DFT results

According to HSEsol, Ta<sub>5</sub>Mn [No. 123] has a unit-cell volume of 98.81 Å³ and a number of formula units Z of 1.
According to rev-vdW-DF2, NbTa2ReSe8 [P3m1] has a volume of the unit cell of 259.4 Å³ and a number of formula units Z of 1.
At the DFT-r2SCAN level, Ir2Ni [Immm] shows a volume of the conventional unit cell (Z = 2) of 78.22 Å³ and a volume per atom of 13.04 Å³.
At the DFT-r2SCAN level, Ti<sub>2</sub>Fe<sub>2</sub>CoRhAl<sub>2</sub> [No. 115] shows a conventional cell volume (8 atoms) of 99.92 Å³ and a volume per atom of 12.49 Å³.
At the r²SCAN+U level, BaMn<sub>2</sub>Fe<sub>4</sub>O<sub>11</sub> [No. 9] shows a cell volume (Z = 4) of 784.8 Å³ and a volume per atom of 10.90 Å³.
According to PET-OMAD-S (machine-learned potential), TiGeSi [No. 15] has a volume of the conventional unit cell (12 atoms) of 175.5 Å³.
At the DFT-PBEsol level, hexagonal InGaO<sub>3</sub> [No. 194] shows a conventional cell volume (Z = 2) of 115.2 Å³.
At the DFT-PBEsol level, BaSrCd<sub>4</sub> [No. 216] shows a cell volume V of 662.3 Å³ and a number of formula units Z of 4.